crystal; space group; theory; result
HfSnTe4; No. 164; DFT-LDA; "cell volume V 174.5 Å³; number of formula units Z 1; volume per atom 29.08 Å³"
Ta3In; No. 194; GGA-PBEsol; "cell volume V 147.3 Å³; number of atoms in the cell 8"
TaNbAs2; No. 7; GGA-PBEsol; "cell volume V 136.7 Å³; number of formula units Z 2"
Ca2AgIn; No. 225; SevenNet-0 (machine-learned potential); "cell volume V 440.2 Å³; number of formula units Z 4"
Ta2CrB2; No. 127; r²SCAN; "cell volume V 112.8 Å³; number of formula units Z 2"
BaAg4Al9; No. 140; r²SCAN; cell volume V (Z = 4) 1052 Å³
TiVGeSi3; C2; SevenNet-l3i5 (machine-learned potential); "cell volume V 165.6 Å³; number of formula units Z 2"
rocksalt GeS; -; r²SCAN; "cell volume V 156.5 Å³; number of formula units Z 4"
Sr2CdS3; No. 164; r²SCAN; "cell volume V 149.2 Å³; number of formula units Z 1"
Cs2Sr3Cl8; No. 12; r²SCAN; "cell volume V (Z = 2) 1041 Å³; volume per atom 40.02 Å³"
Sr2Au2Ga; No. 15; r²SCAN; "cell volume V 518.0 Å³; number of formula units Z 4; volume per atom 25.90 Å³"
Ga6AlN6Sb; No. 160; PET-MAD-S 1.6 (machine-learned potential); cell volume V (hexagonal axes, Z = 3) 565.0 Å³
BeB10C4; No. 5; r2SCAN+rVV10; cell volume V (Z = 2) 210.9 Å³
NaCo(CO3)(SO4); No. 1; r2SCAN+U; "cell volume V (22 atoms) 293.9 Å³; volume per atom 13.36 Å³"
CdZn5; P-62m; GGA-PBEsol; cell volume V (6 atoms) 91.84 Å³
PaSiBr; R-3m; r2SCAN+rVV10; "cell volume V (hexagonal axes) 448.9 Å³; number of formula units Z 6; volume per atom 24.94 Å³"
Al4SbP3; No. 215; r²SCAN; "cell volume V (8 atoms) 180.1 Å³; volume per atom 22.51 Å³"
SrZn(SeO3)2; No. 14; r²SCAN; "cell volume V 628.4 Å³; number of atoms in the cell 40"
TaNbN2; I-4; r²SCAN; cell volume V (32 atoms) 342.1 Å³
NaAuO2; No. 12; GGA-PBE; "cell volume V 114.4 Å³; number of atoms in the cell 8"
Ce2InS5; No. 55; r²SCAN; "cell volume V 349.4 Å³; number of atoms in the cell 16"
Ga3B3As4P2; P3m1; PET-MAD-S 1.6 (machine-learned potential); "cell volume V (Z = 1) 206.4 Å³; volume per atom 17.20 Å³"
SrLaMn2Sn2; No. 99; r²SCAN; cell volume V (Z = 1) 163.4 Å³
CrTaO4; No. 65; GGA-PBE; "cell volume V (12 atoms) 133.1 Å³; volume per atom 11.09 Å³"